DFT results

* Mg2Ga2SeS4 (space group P-3m1): HSE06 calculated bandgap in the monolayer limit 1.47 eV
* melt-quenched amorphous Co82Hf18: r2SCAN (remark: a learned potential made the glass; some cells are partly ordered) density ρ 10.6 g/cm³